{"formula": "AuCa2Sb", "sg": "Fm-3m, #225", "xc": "r²SCAN", "magnetic moment [μB/formula unit]": 0.00}
{"formula": "YPtAl2", "sg": "Cmcm", "xc": "r²SCAN", "total magnetic moment per formula unit [μB]": 0.00}
{"formula": "PdBaH3", "sg": "I4/mcm, #140", "xc": "r²SCAN", "total magnetic moment per formula unit [μB]": 0.00}
{"formula": "Zr3Gd4O12", "sg": "P-1, #2", "xc": "r²SCAN", "net magnetic moment [μB per formula unit]": 0.00}
{"formula": "NbSi", "sg": "Fm-3m, #225", "xc": "r²SCAN", "total magnetic moment [μB/formula unit]": 0.00}
{"formula": "TiWB4", "sg": "Immm", "xc": "r²SCAN", "total magnetic moment [μB per formula unit]": 0.00}
{"formula": "Au3PtTa2Ti4C4", "sg": "R-3m, #166", "xc": "r²SCAN", "total magnetic moment [μB/formula unit]": 0.00}
{"formula": "Zr2IrAu2Zn", "sg": "Amm2", "xc": "LDA", "total spin moment [μB/formula unit]": 0.00}
{"formula": "MnAsTe", "sg": "P213, #198", "xc": "r²SCAN", "total spin moment [μB/formula unit]": 4.00}
{"formula": "ReWO6", "sg": "Fm-3m, #225", "xc": "PBE", "total spin moment [μB/formula unit]": 0.00}
{"formula": "GaMg2PN4", "sg": "Pmn21, #31", "xc": "r2SCAN+rVV10", "total magnetic moment [μB per formula unit]": 0.00}
{"formula": "SnHg2Th", "sg": "Fm-3m, #225", "xc": "r²SCAN", "net moment per formula unit [μB]": 0.00}
{"formula": "Cu2Sr3H9", "sg": "P-3m1, #164", "xc": "PBEsol", "magnetic moment [μB per formula unit]": 0.00}
{"formula": "La2TiFeO6", "sg": "P4/mmm", "xc": "PBE+U", "remark": "another spin order may be lower", "net magnetic moment [μB per formula unit]": 4.23}
{"formula": "Ir2MnTa", "sg": "P4/mmm, #123", "xc": "r²SCAN", "net magnetic moment [μB/formula unit]": 0.00}
{"formula": "SrMgCo(PO4)2", "sg": "P-1", "xc": "r2SCAN+U", "total magnetic moment [μB/formula unit]": 0.00}
{"formula": "IrSc4Sb", "sg": "P21/m, #11", "xc": "r²SCAN", "net magnetic moment [μB/formula unit]": 1.11}
{"formula": "MnY6Te2", "sg": "P-62m, #189", "xc": "r²SCAN", "magnetic moment per formula unit [μB]": 0.65}
{"formula": "half-Heusler ScPdBi", "sg": "F-43m", "xc": "r²SCAN", "magnetic moment per formula unit [μB]": 0.00}
{"formula": "CdCo3N", "sg": "Pm-3m, #221", "xc": "LDA", "net moment per formula unit [μB]": 3.02}
{"formula": "Zn2NiTa2O8", "sg": "C2/c", "xc": "r2SCAN+U", "remark": "the magnetic order is undecided", "total spin moment [μB/formula unit]": 2.00}
{"formula": "AgInSe", "sg": "P4/nmm", "xc": "r2SCAN+rVV10", "total magnetic moment [μB/formula unit]": 0.00}
{"formula": "MoPt2", "sg": "Immm", "xc": "r2SCAN+rVV10", "net magnetic moment [μB per formula unit]": 0.00}
{"formula": "Tc8Ti10BaGe2", "sg": "P4/mmm, #123", "xc": "r²SCAN", "magnetic moment [μB/formula unit]": 0.00}